Calculated properties

Task: estimate the HSEsol result for KCu2S3 (Cmcm).
Answer: cell volume V (24 atoms) 489.8 Å³

Q: What does DFT (r2SCAN) give for Ti3CoRh2 (P4/mmm)?
A: The cell volume V is 85.80 Å³, the number of atoms in the cell is 6 and the volume per atom is 14.30 Å³.

Q: What does DFT (r2SCAN) give for TiPd4Al3 (R-3m)?
A: The cell volume V (hexagonal axes) is 350.4 Å³, the number of formula units Z is 3 and the volume per atom is 14.60 Å³.

Q: What does r2SCAN+rVV10 give for beta-zirconium chloronitride?
A: The cell volume V (hexagonal axes, Z = 6) is 311.4 Å³ and the volume per atom is 17.30 Å³.

Q: What does LAK give for monoclinic Fe4Al13?
A: The cell volume V (Z = 6) is 1490 Å³.

Q: What does DFT (PBE) give for Ta3Mo (Fm-3m)?
A: The cell volume V is 280.5 Å³ and the number of atoms in the cell is 16.

Task: estimate the PBE0 result for CdIn2S4 (cadmium thioindate) (Fd-3m).
Answer: cell volume V 1295 Å³, number of formula units Z 8 and volume per atom 23.12 Å³

Q: What does r2SCAN+rVV10 give for TiSeBr (P21/m)?
A: The cell volume V is 141.5 Å³ and the number of formula units Z is 2.

Task: estimate the MACE-MPA-0 (machine-learned potential) result for Sc4SiO8 (C2/m).
Answer: cell volume V 303.0 Å³ and number of formula units Z 2

Q: What does r2SCAN+D4 give for Li2RbPSeS3 (Cm)?
A: The cell volume V (16 atoms) is 368.1 Å³ and the volume per atom is 23.01 Å³.

Q: What does DFT (PBEsol) give for TiMo (Pm-3m)?
A: The cell volume V (2 atoms) is 30.52 Å³.

Task: estimate the DFT (r2SCAN) result for CuAl2S3Br (Cm).
Answer: cell volume V 300.4 Å³, number of formula units Z 2 and volume per atom 21.46 Å³

Task: estimate the PET-OMAD-S (machine-learned potential) result for Na4BrCl3 (Pm-3m).
Answer: cell volume V 185.2 Å³ and number of atoms in the cell 8

Task: estimate the hybrid DFT (HSE06) result for MnSc2S2Se2 (P1).
Answer: cell volume V (7 atoms) 194.7 Å³ and volume per atom 27.81 Å³

Task: estimate the DFT (PBE) result for Nb2NPO (P2/m).
Answer: cell volume V 89.33 Å³ and number of formula units Z 1

Task: estimate the DFT (r2SCAN) result for RaTiO3 (P63/mmc).
Answer: cell volume V 154.7 Å³, number of atoms in the cell 10 and volume per atom 15.47 Å³

Task: estimate the GFN1-xTB (tight binding) result for Ga2Al3BAs6 (P3m1).
Answer: cell volume V 251.5 Å³, number of atoms in the cell 12 and volume per atom 20.95 Å³

Task: estimate the DFT (PBE) result for ScCo3B2 (P6/mmm).
Answer: cell volume V 61.44 Å³ and number of formula units Z 1

Q: What does DFT (r2SCAN) give for PdSi3P4 (Pmn21)?
A: The cell volume V (16 atoms) is 292.0 Å³.

Q: What does r2SCAN+rVV10 give for CsCuMgS2 (I-4m2)?
A: The cell volume V is 231.5 Å³, the number of atoms in the cell is 10 and the volume per atom is 23.15 Å³.

Task: estimate the DFT (PBE) result for L12 TaRh3.
Answer: cell volume V 58.92 Å³ and number of formula units Z 1

Task: estimate the r2SCAN+rVV10 result for MgNiGe (P4/nmm).
Answer: cell volume V 92.46 Å³ and number of formula units Z 2

Q: What does SevenNet-0 (machine-learned potential) give for NbNi3 (P21/m)?
A: The cell volume V (Z = 4) is 198.9 Å³ and the volume per atom is 12.43 Å³.

Task: estimate the MACE-MPA-0 (machine-learned potential) result for Pb3Mo2O7 (I4/mmm).
Answer: cell volume V (24 atoms) 353.3 Å³